{"compound": "V1 W8", "space_group": "I4/mmm", "system": "(1 0 0) facet, 4.7 Å thick layer", "method": "HISS", "near-Fermi-level density of states (DOS, window half-width ≈ 0.2 eV) [states/eV per atom]": 0.597}
{"compound": "Ca1 Cu6 Ga2", "space_group": "P4/mmm", "system": "same cell size and shape as CaCu6Si2", "method": "rMS-RPBEl", "near-Fermi-level density of states (DOS, window half-width ≈ 0.2 eV) [states/eV per atom]": 0.344}